Computed values

crystal & space group & system & functional & result \\
\hline
LiSrTlCl$_6$ & P312 & - & HSE06 & calculated direct band gap 3.148 eV \\
IGZO & P2/m & pair made of F at the O position and Sn at the Ga position, compositionally ordered alloy & HSE06 & binding energy of the complex (p-type limit, E$_F$ = E$_v$, isolated defects minus complex) -0.80 eV; binding energy of the complex (E$_F$ = E$_v$ + E$_g$/2, isolated defects minus complex) -0.80 eV; binding energy of the complex (n-type limit, E$_F$ = E$_c$, isolated defects minus complex) -0.29 eV; binding energy of the complex (neutral defects, isolated defects minus complex) -0.29 eV \\